Simulation summary

| Crystal | Space group | Case | Functional | Remark | Result | measured |
|---|---|---|---|---|---|---|
| ordered InAs₀.₇₅P₀.₂₅ | Pmm2 | interstitial iron atom | r²SCAN+rVV10 | - | excess volume of the cell with one added Fe atom over the pristine cell 19.7 Å³; ΔM_tot of the cell on adding one Fe atom 2.97 μB | - |
| MoCu₈ | I4/mmm | - | PBEsol | - | cell volume per atom 12.1 Å3/atom | - |
| TiS₃(001) (P2₁/m)/CaAl₄O₇(110) (C2/c) | - | - | r²SCAN+rVV10 | - | work of separation 0.43 J/m2; shortest nearest-neighbor distance across the interface 2.52 angstrom; dipole potential step across the interface -0.63 eV | - |
| ZrGa2Al3 | C2/c | - | r²SCAN | - | worst-axis ρ_0λ 23.4 ×10⁻¹⁶ Ω m² | - |
| (110)-oriented zinc monoxide surface | I4/m | 11.6 Å film | HSE06 | - | surface ionization potential (IP) 6.76 eV | ZnO (P63mc): surface ionisation energy 7.3 eV (n-type, photoelectric emission) |
| Pd₅B₂(100) (C2/c)/MgTi₂O₅(001) (Cmcm) | - | - | r²SCAN+rVV10 | this method failed a lab check: work of separation | work of separation 1.36 J/m2 | - |
| (102)-oriented ordered LiZnGa₀.₅Al₀.₅As₂ surface | I4̄2m | - | r²SCAN | - | surface ionization potential (IP) 4.63 eV | - |
| AcAgF4 | P4/mmm | - | r²SCAN | - | effective hole mass parallel to the ab plane 6.0 m_e; m*_h,∥c 35 m_e | - |